DFT (r2SCAN) gives L12 Ni3Co (Pm-3m) a magnetic moment per formula unit of 4.21 μB.
DFT (r2SCAN) predicts that RhRuLiGe (F-43m) has a net moment per formula unit of 0.00 μB.
DFT (PBE) gives MnRh2Sb (I4/mmm) a net magnetic moment of 4.25 μB/formula unit.
r²SCAN+rVV10 gives TaCu3Te2Se2 (Cmm2) a M_tot per f.u. of 0.00 μ_B.
r²SCAN+rVV10 gives TiBi4 (P4/mcc) a net moment of 0.00 μB/formula unit.
r²SCAN+U gives Cu2PdO3 (P42/mmc) a total magnetic moment per formula unit of 0.00 μB.
r²SCAN+rVV10 gives LaBN2 (R-3c) a total spin moment of 0.00 μB/formula unit.
DFT (r2SCAN) predicts that Be2Ca3Si4 (C2/m) has a net moment of 0.00 μB/formula unit.
DFT (r2SCAN) predicts that Ru3Mo (P-6m2) has a M_tot per f.u. of 0.00 μ_B.
DFT (r2SCAN) gives Sn3Cd6Ba2 (P-62m) a total magnetic moment per formula unit of 0.00 μB.
r²SCAN+rVV10 predicts that TaLi3Te4 (P-43m) has a net magnetic moment of 0.00 μB per formula unit.
r²SCAN+U+rVV10 gives CoTlSbCl6 (P312) a magnetic moment per formula unit of 3.00 μB.
DFT (r2SCAN) gives Pb3O4 (Pbam) a magnetic moment of 0.00 μB per formula unit.
optB88-vdW gives tellurantimony (antimony tritelluride) a total spin moment of 0.00 μB/formula unit.
DFT (r2SCAN) predicts that Ni4Co3Fe (Amm2) has a net magnetic moment of 11.22 μB per formula unit.
DFT (r2SCAN) gives In4Ga3O9(AsO4) (R-3) a total spin moment of 0.00 μB/formula unit.
DFT (r2SCAN) gives Os3UPa4 (Im-3m) a total spin moment of 1.45 μB per formula unit.
DFT (r2SCAN) predicts that Sr2BaBN3 (P4/mmm) has a total magnetic moment per formula unit of 0.00 μB.
MS-B86bl predicts that FeCo7 (Fm-3m) has a total magnetic moment per formula unit of 14.97 μB.
DFT (r2SCAN) predicts that Ga4GeSb2Se (I-42m) has a magnetic moment per formula unit of 0.00 μB.
DFT (r2SCAN) gives RhTh2Si3 (Fmmm) a total magnetic moment of 0.00 μB/formula unit.
r²SCAN+rVV10 predicts that Mg(ClO3)2·2H2O (P21/c) has a total magnetic moment of 0.00 μB/formula unit.
DFT (r2SCAN) gives Ti16Hf8O47Te (Cm) a magnetic moment of 0.00 μB per formula unit.
DFT (r2SCAN) predicts that SnCd4CsAs2 (P4/mmm) has a total magnetization of 0.00 μB per formula unit.